Task: estimate the effective-mass theory with HSE06 parameters and dopant level result for +0.3%-strained Si:Ga with a doping concentration of 1×10¹⁷ cm⁻³ (remark: the next with an even envelope).
Answer: spacing to the next energy level 21.7 meV